{"compound": "L12 PdPt3", "method": "PET-OMAD-S (machine-learned potential)", "bulk modulus [GPa]": 254}